Computed values

PbCeCu2Cl8 (P-1)
functional: r2SCAN+rVV10
calculated band gap: 0.00 eV

RbSbV₂O₆ (I4̄2m)
functional: WC
net magnetic moment: 0.18 μB/atom

(110)-oriented TiGe₂O₆ surface (C2/c), top layer O, then O and Ti
functional: r2SCAN meta-GGA
outer atoms move out from slab middle (O): 0.11 Å

alpha-quartz SiO₂, gallium–hydrogen defect pair (Ga(Si)–Hᵢ)
functional: r2SCAN meta-GGA
metastable transition level above valence band (0/-1): 6.31 eV
metastable transition level above valence band (-1/-2): 4.87 eV

norbergite-type Fe₃BO₆, 300 K
functional: r2SCAN+U
median free path (heat carriers): 43 nm
median speed (heat carriers): 4.0 km/s
median lifetime (heat carriers): 9.4 ps

La₂CuZn₄Ga₃ (C222), indium-for-zinc substitution (InZn) (site 3 of 3), 1 in every 12 substituted
functional: HSE06 hybrid DFT
density of states within about 0.4 eV of the Fermi level: 0.340 states/eV per atom

CaAg₂Te₂ (P3̄m1)
functional: r2SCAN+rVV10
formation energy: -0.80 eV/atom

Cd₂Si₂AsP₃ (C2), self-trapped hole (STH)
functional: r2SCAN meta-GGA
remark: no self-trapped carrier was found
trapping energy: 0.00 eV

IrP₃O₉ (Cc)
functional: r2SCAN meta-GGA
electron density of states mass: 11 m_e
effective density of conduction states at 300 K: 9.7e+20 per cm³
distance to the next conduction band: 0.00 eV
hole mass: 5.4 m_e
hole density of states mass: 6.1 m_e
effective density of valence states at 300 K: 3.8e+20 per cm³

ScTeI7 (P21/c)
functional: r2SCAN+rVV10
volume: 40.1 Å³/atom

Co₃B₇O₁₃I (R3c)
functional: r2SCAN+U
mean Bader basin volume (Co): 10.6 Å³
mean Bader basin volume (B): 1.2 Å³
mean Bader basin volume (O): 11.6 Å³
mean Bader basin volume (I): 34.6 Å³

amorphous In15Se77Te8
functional: r2SCAN+rVV10
remark: a learned potential made the glass
density: 4.872 g/cm³
Young's modulus: 18.667 GPa
mean coordination: 2.640
mean bond length: 2.566 Å
formation energy: -0.139 eV/atom

K2PdF6 (P-3m1)
functional: HSE06 hybrid DFT
calculated least direct gap: 4.40 eV
calculated band gap with spin-orbit coupling: 4.38 eV

Sr₂ZrTiO₆ (P4/mmm)
functional: AM05+U
remark: doubtful
mean electron effective mass: 0.72 m_e

Sr₂Ru₂BP₂ (C2/m)
functional: r2SCAN meta-GGA
unscreened plasma energy of free electrons: 3.40 eV
least unscreened plasma energy over polarisations: 1.51 eV
lowest plasmon: 15.72 eV
sunlight absorbed by an opaque piece: 57 %
daylight through a 10 nm film: 38 %
width of hyperbolic range: 0.33 eV

La2Pt3AlSi4 (P-4m2)
functional: r2SCAN meta-GGA
remark: metallic, and in good metals electrons carry most of the heat
bulk over shear modulus: 2.44
longitudinal sound speed: 4.87 km/s
transverse sound speed: 2.51 km/s
mean sound speed: 2.81 km/s
Debye temperature: 317 K
minimum lattice thermal conductivity: 0.79 W/(m K)

Cu₃Mg₃(AsO₄)₄ (P2₁/c)
functional: r2SCAN+U
electrons per atom (filled shells, Cu 3d): 9.2
band centre from the valence band top (filled shells, Cu 3d): -3.40 eV
electrons per atom (filled shells, As 4s): 0.5
band centre from the valence band top (filled shells, As 4s): -8.83 eV
electrons per atom (filled shells, As 4p): 1.2
band centre from the valence band top (filled shells, As 4p): -4.95 eV

beta-MoB
functional: r2SCAN meta-GGA
formation energy: -0.51 eV/atom
experiment: MoB (phase not stated): formation enthalpy -21 kcal/mol (298 K)

non-crystalline GeAsSbTe (atomic ratio Ge:As:Sb:Te = 31:8:23:38)
functional: r2SCAN+rVV10
remark: a learned potential made the glass
harmonic heat capacity (100 K): 0.185 J/(g K)
harmonic heat capacity (150 K): 0.210 J/(g K)
harmonic heat capacity (200 K): 0.221 J/(g K)
harmonic heat capacity (250 K): 0.227 J/(g K)
harmonic heat capacity (300 K): 0.230 J/(g K)
harmonic heat capacity (400 K): 0.233 J/(g K)

UNi₄Zn (F4̄3m), +0.8% equibiaxial strain in (001)
functional: SevenNet-l3i5 (machine-learned potential)
energy relative to the unstrained cell: 0.818 meV/atom
mean in-plane stress, positive in tension: 1.211 GPa

bcc tantalum (110)/perovskite lanthanum rhodate (100) junction, lattice match 2
functional: r2SCAN+rVV10
remark: this method failed a lab check: work of separation
work of separation: 5.11 J/m²

ZnGeO₃ (Amm2)
functional: r2SCAN meta-GGA
largest longitudinal e: 0.31 C/m²
largest longitudinal d: 3.0 pC/N
largest shear d: 3.9 pC/N
size of hydrostatic d: 3.4 pC/N
largest longitudinal g: 58.1 mV m/N
largest thickness coupling k2: 2.0 %

SrY2Si3O10 (P-1)
functional: r2SCAN meta-GGA
rms displacement at 298 K (Sr, a): 0.083 Å
rms displacement at 298 K (Sr, b): 0.086 Å
rms displacement at 298 K (Sr, c): 0.084 Å
rms displacement at 298 K (Y, a): 0.072 Å
rms displacement at 298 K (Y, b): 0.072 Å
rms displacement at 298 K (Y, c): 0.072 Å

Ag5H4F (C2/m)
functional: r2SCAN meta-GGA
formation energy: -0.02 eV/atom